First-principles data

At the r2SCAN+rVV10 level, hexagonal GaInO₃ [No. 194] shows a density-of-states mass of the electrons of 0.23 mₑ, a density-of-states mass of the holes of 7.76 mₑ, an electrons' least distance to the next band, among the states near their edge of 1.93 eV, an electron mass in the lightest direction of 0.22 mₑ, an electron mass in the heaviest direction of 0.23 mₑ and a distance from the electrons' edge to the other spin's of 0.00 eV.